DFT results

At the r2SCAN meta-GGA level, Ba2Ru7O18 [#2] shows a K/G of 1.89, a P-wave velocity VP of 5.94 km s⁻¹, a S-wave velocity VS of 3.31 km s⁻¹, a Debye sound velocity vD of 3.68 km s⁻¹, a characteristic Debye temperature Θ of 477 K and a theoretical minimum κL of 1.3 W/mK.
At the r2SCAN meta-GGA level, SrBiIn2O6 [R3] shows a K/G of 2.53, a P-wave velocity VP of 5.17 km s⁻¹, a S-wave velocity VS of 2.63 km s⁻¹, a Debye sound velocity vD of 2.95 km s⁻¹, a characteristic Debye temperature Θ of 362 K and a theoretical minimum κL of 0.99 W/mK.
At the r2SCAN meta-GGA level, La3ZnSi3 [#44] (remark: metallic, and in good metals electrons carry most of the heat) shows a K/G of 1.49, a P-wave velocity VP of 5.01 km s⁻¹, a S-wave velocity VS of 2.98 km s⁻¹, a Debye sound velocity vD of 3.30 km s⁻¹, a characteristic Debye temperature Θ of 338 K and a theoretical minimum κL of 0.72 W/mK.
At the r2SCAN meta-GGA level, Cd2Ru2O7 [Fd-3m] shows a K/G of 2.02, a P-wave velocity VP of 6.61 km s⁻¹, a S-wave velocity VS of 3.61 km s⁻¹, a Debye sound velocity vD of 4.02 km s⁻¹, a characteristic Debye temperature Θ of 526 K and a theoretical minimum κL of 1.5 W/mK.
According to r2SCAN meta-GGA, Ca3HfZr2As6 [#12] (remark: metallic, and in good metals electrons carry most of the heat) has a K/G of 1.47, a P-wave velocity VP of 5.13 km s⁻¹, a S-wave velocity VS of 3.06 km s⁻¹, a Debye sound velocity vD of 3.39 km s⁻¹, a characteristic Debye temperature Θ of 355 K and a theoretical minimum κL of 0.77 W/mK.
According to r2SCAN meta-GGA, Ba2Pt6SiP [#166] (remark: metallic, and in good metals electrons carry most of the heat) has a K/G of 3.52, a P-wave velocity VP of 3.86 km s⁻¹, a S-wave velocity VS of 1.75 km s⁻¹, a Debye sound velocity vD of 1.97 km s⁻¹, a characteristic Debye temperature Θ of 215 K and a theoretical minimum κL of 0.55 W/mK.
At the r2SCAN+rVV10 level, TlGaSe2 [#140] shows a K/G of 1.93, a P-wave velocity VP of 2.92 km s⁻¹, a S-wave velocity VS of 1.62 km s⁻¹, a Debye sound velocity vD of 1.80 km s⁻¹, a characteristic Debye temperature Θ of 181 K and a theoretical minimum κL of 0.39 W/mK.
At the r2SCAN meta-GGA level, TaRhIrCu [F-43m] (remark: metallic, and in good metals electrons carry most of the heat) shows a K/G of 3.86, a P-wave velocity VP of 4.79 km s⁻¹, a S-wave velocity VS of 2.10 km s⁻¹, a Debye sound velocity vD of 2.37 km s⁻¹, a characteristic Debye temperature Θ of 290 K and a theoretical minimum κL of 0.85 W/mK.
At the r2SCAN+U level, MnVF5·2H2O [#74] shows a K/G of 2.04, a P-wave velocity VP of 5.73 km s⁻¹, a S-wave velocity VS of 3.12 km s⁻¹, a Debye sound velocity vD of 3.48 km s⁻¹, a characteristic Debye temperature Θ of 472 K and a theoretical minimum κL of 1.4 W/mK.
According to r2SCAN meta-GGA, PdAgAl2 [#123] (remark: metallic, and in good metals electrons carry most of the heat) has a K/G of 2.90, a P-wave velocity VP of 5.20 km s⁻¹, a S-wave velocity VS of 2.53 km s⁻¹, a Debye sound velocity vD of 2.84 km s⁻¹, a characteristic Debye temperature Θ of 342 K and a theoretical minimum κL of 0.94 W/mK.
At the r2SCAN meta-GGA level, CaMg3Zn8 [P3m1] (remark: metallic, and in good metals electrons carry most of the heat) shows a K/G of 1.86, a P-wave velocity VP of 4.75 km s⁻¹, a S-wave velocity VS of 2.66 km s⁻¹, a Debye sound velocity vD of 2.96 km s⁻¹, a characteristic Debye temperature Θ of 343 K and a theoretical minimum κL of 0.85 W/mK.
According to r2SCAN meta-GGA, Ca3Mg7Al2 [#166] (remark: metallic, and in good metals electrons carry most of the heat) has a K/G of 1.87, a P-wave velocity VP of 5.77 km s⁻¹, a S-wave velocity VS of 3.23 km s⁻¹, a Debye sound velocity vD of 3.59 km s⁻¹, a characteristic Debye temperature Θ of 362 K and a theoretical minimum κL of 0.78 W/mK.
According to r2SCAN meta-GGA, Ca4Pd3Cu [#25] (remark: metallic, and in good metals electrons carry most of the heat) has a K/G of 2.21, a P-wave velocity VP of 4.06 km s⁻¹, a S-wave velocity VS of 2.16 km s⁻¹, a Debye sound velocity vD of 2.41 km s⁻¹, a characteristic Debye temperature Θ of 251 K and a theoretical minimum κL of 0.57 W/mK.
At the r2SCAN+U level, Ba3Sn2VO9 [#12] shows a K/G of 1.55, a P-wave velocity VP of 6.57 km s⁻¹, a S-wave velocity VS of 3.87 km s⁻¹, a Debye sound velocity vD of 4.29 km s⁻¹, a characteristic Debye temperature Θ of 536 K and a theoretical minimum κL of 1.4 W/mK.
According to r2SCAN+rVV10, C20H26MnN4O12S2 [#2] has a K/G of 2.52, a P-wave velocity VP of 4.79 km s⁻¹, a S-wave velocity VS of 2.44 km s⁻¹, a Debye sound velocity vD of 2.73 km s⁻¹, a characteristic Debye temperature Θ of 391 K and a theoretical minimum κL of 1.2 W/mK.
According to r2SCAN meta-GGA, Li13Sn5 [#164] (remark: metallic, and in good metals electrons carry most of the heat) has a K/G of 1.18, a P-wave velocity VP of 4.33 km s⁻¹, a S-wave velocity VS of 2.73 km s⁻¹, a Debye sound velocity vD of 3.00 km s⁻¹, a characteristic Debye temperature Θ of 341 K and a theoretical minimum κL of 0.79 W/mK.
At the r2SCAN meta-GGA level, YAg6Al6 [Immm] (remark: metallic, and in good metals electrons carry most of the heat) shows a K/G of 2.14, a P-wave velocity VP of 4.93 km s⁻¹, a S-wave velocity VS of 2.65 km s⁻¹, a Debye sound velocity vD of 2.96 km s⁻¹, a characteristic Debye temperature Θ of 340 K and a theoretical minimum κL of 0.85 W/mK.
At the r2SCAN+U level, Mg30MnVO32 [P4/mmm] shows a K/G of 1.28, a P-wave velocity VP of 9.58 km s⁻¹, a S-wave velocity VS of 5.93 km s⁻¹, a Debye sound velocity vD of 6.54 km s⁻¹, a characteristic Debye temperature Θ of 923 K and a theoretical minimum κL of 2.7 W/mK.
According to r2SCAN meta-GGA, Ni2PtCu2Ga2 [C2/m] (remark: metallic, and in good metals electrons carry most of the heat) has a K/G of 3.15, a P-wave velocity VP of 4.80 km s⁻¹, a S-wave velocity VS of 2.27 km s⁻¹, a Debye sound velocity vD of 2.55 km s⁻¹, a characteristic Debye temperature Θ of 327 K and a theoretical minimum κL of 0.96 W/mK.
At the r2SCAN meta-GGA level, Mg6Rh5Zn [#71] (remark: metallic, and in good metals electrons carry most of the heat) shows a K/G of 2.06, a P-wave velocity VP of 5.33 km s⁻¹, a S-wave velocity VS of 2.89 km s⁻¹, a Debye sound velocity vD of 3.23 km s⁻¹, a characteristic Debye temperature Θ of 390 K and a theoretical minimum κL of 1.0 W/mK.
At the r2SCAN+rVV10 level, C15H13F [#9] shows a K/G of 2.84, a P-wave velocity VP of 3.56 km s⁻¹, a S-wave velocity VS of 1.74 km s⁻¹, a Debye sound velocity vD of 1.96 km s⁻¹, a characteristic Debye temperature Θ of 279 K and a theoretical minimum κL of 0.90 W/mK.
According to r2SCAN meta-GGA, La2Pt4Zn3Ga [#115] (remark: metallic, and in good metals electrons carry most of the heat) has a K/G of 5.36, a P-wave velocity VP of 3.66 km s⁻¹, a S-wave velocity VS of 1.41 km s⁻¹, a Debye sound velocity vD of 1.60 km s⁻¹, a characteristic Debye temperature Θ of 178 K and a theoretical minimum κL of 0.50 W/mK.
At the r2SCAN meta-GGA level, HfNb5Mo4 [#123] (remark: metallic, and in good metals electrons carry most of the heat) shows a K/G of 3.54, a P-wave velocity VP of 5.20 km s⁻¹, a S-wave velocity VS of 2.36 km s⁻¹, a Debye sound velocity vD of 2.66 km s⁻¹, a characteristic Debye temperature Θ of 306 K and a theoretical minimum κL of 0.82 W/mK.
At the r2SCAN meta-GGA level, BaCuTiS3 [#63] shows a K/G of 1.67, a P-wave velocity VP of 5.14 km s⁻¹, a S-wave velocity VS of 2.96 km s⁻¹, a Debye sound velocity vD of 3.29 km s⁻¹, a characteristic Debye temperature Θ of 358 K and a theoretical minimum κL of 0.82 W/mK.